DFT results

compound  symmetry  functional  states at the Fermi level [per eV per atom]
tetragonal ordered Hf₀.₅Ti₀.₅Ga  I4₁md  r2SCAN  0.35
orthorhombic Sc₆InGa₂  Immm  r2SCAN  0.68
monoclinic Ba₄AgTlI₂  P2/m  r2SCAN+rVV10  0.54
Y2Pd6Si  Fm-3m  r2SCAN  0.37
RhAl4Ge  I41/amd  r2SCAN  0.27
PdPt2Ga2  R-3m  r2SCAN  0.20
tetragonal ordered BaRhSn₀.₅Si₀.₅  P4mm  r2SCAN+rVV10  0.39
hexagonal ZrMnAs  P6̄2m  r2SCAN  0.50
monoclinic Sb₂As  C2/m  r2SCAN+rVV10  0.41
BaTiSe3  P63/mmc  r2SCAN+rVV10  0.22
tetragonal barium cuprate (BaCuO₂)  P4/mmm  r2SCAN  0.088
skutterudite EuRu₄P₁₂  -  r2SCAN  0.20